With HSE06 hybrid DFT, we obtain for FeIrSi2 (P4/mmm) (remark: doubtful: the cells may be in different spin or electronic states, so their differences needn't come from the stated change) a lowest optical phonon at the zone centre (negative if imaginary) of 110.0 cm⁻¹. Calculations on Ba2CaB6O12 (R-3, #148) (300 K) with r2SCAN meta-GGA yield a lattice thermal conductivity of 2.0 W/(m K), an isotopically pure lattice thermal conductivity of 2.0 W/(m K), a lattice thermal conductivity in 100 nm grains of 1.6 W/(m K), a lattice thermal diffusivity of 1.0 mm²/s, an isochoric heat capacity of 2.00 MJ/(m³ K) and a heat capacity weighted anharmonic linewidth percent of frequency of 4.8. Calculations on the 121Sb nuclear gamma resonance (NGR) spectrum of BaRu4Sb12 (Im-3, #204) with r2SCAN meta-GGA yield an isomer shift against InSb (Sb) of -0.35 mm/s, a quadrupole coupling (Sb) of 7.94 mm/s, a field gradient Vzz (Sb) of -18.1 ×10²¹ V/m² and a field gradient's asymmetry (Sb) of 0.58. With r2SCAN+rVV10, we obtain for Sn3Se2Cl2 (C2/m, #12) a volume of 28.4 Å³/atom. Calculations on Zr2ON2 (I4/mmm, #139) with r2SCAN meta-GGA yield an isochoric specific heat at 298 K of 0.411 J/(g K). With r2SCAN meta-GGA, we obtain for Ni5ZnS (P4/mmm, #123) a nearest neighbours (Ni–S) of 2.21 Å and a nearest neighbours (Ni–Zn) of 2.51 Å. Calculations on the 119Sn nuclear gamma resonance (NGR) spectrum of SrAg2GaSn (I4mm, #107) with r2SCAN meta-GGA yield an isomer shift against CaSnO3 or SnO2 (Sn) of 1.95 mm/s, a quadrupole splitting (Sn) of -0.66 mm/s, a field gradient Vzz (Sn) of 7.96 ×10²¹ V/m² and a field gradient's asymmetry (Sn) of 0.00. Calculations on the neutral V_Al defect (site 4 of 4) in ordered Ga0.375Al0.625As (Cm, #8) (calculated in a cell of 32 atoms) with DFT-LDA (remark: doubtful) yield a net spin moment of the cell of 0.000 μB and a largest spin moment on one atom of 0.000 μB. Calculations on hexagonal MoP (+1.5% biaxial strain parallel to (11-20)) with HSE03 yield a lowest optical phonon at the zone centre (negative if imaginary) of 398.4 cm⁻¹. With r2SCAN+SOC, we obtain for Na2LiRhCl6 (R3, #146) a valence spin splitting of 19 meV and a conduction spin splitting of 2 meV. Calculations on C13H9N3O5 (P2_1, #4) with HSE06 hybrid DFT yield a calculated band gap of 2.96 eV. Calculations on TiGe3O8 (C222) with PBE0 (remark: doubtful: it includes the strain energy of another functional's geometry) yield an energy of mixing from TiO2 and GeO2 in the I41/amd structure of 17.28 meV/atom.